Calculated properties

## Y2MgAg (P4/mmm)
r²SCAN results
nearest neighbours (Y–Ag): 3.16 Å
nearest neighbours (Y–Mg): 3.28 Å

## DyYGeCl2 (P3m1)
r2SCAN+rVV10 results
nearest neighbours (Dy–Cl): 2.81 Å
nearest neighbours (Y–Cl): 2.81 Å
nearest neighbours (Dy–Ge): 2.84 Å

## NiIrAu (P4/nmm)
r²SCAN results
nearest neighbours (Ni–Ir): 2.57 Å
nearest neighbours (Ni–Au): 2.71 Å

## Cs3Ag3Bi2 (R-3m)
r2SCAN+rVV10 results
nearest neighbours (Ag–Bi): 2.78 Å
nearest neighbours (Cs–Bi): 3.80 Å